Calculated properties

| Formula | Space group | System | Method | Result |
|---|---|---|---|---|
| Zn$_6$Mg$_5$Sr$_3$ | Immm | - | DFT (r2SCAN) | modulus of rigidity 24.6 GPa; modulus of elasticity in tension 60.7 GPa; Poisson's ratio 0.23; mass density 3.88 g/cc; B 36.9 GPa; universal anisotropy index A^U 0.56 |
| Na$_2$CsH$_3$(100) slab | Immm | film thickness 8.2 Å | BLYP+SOC | E$_{vac}$ − E$_{VBM}$ 3.82 eV |
| Al$_2$CuAg | I$\bar{4}$m2 | constrained to the AgCuZn$_2$ lattice | SCAN | DOS near E$_F$ (about ±0.2 eV) 0.336 states/eV per atom; mean carrier speed at the Fermi energy 9.276 10⁵ m/s |
| AgCs$_4$Br$_3$ | Cmmm | - | r2SCAN+rVV10 | energy separation ΔE to the next valence band 2.28 eV |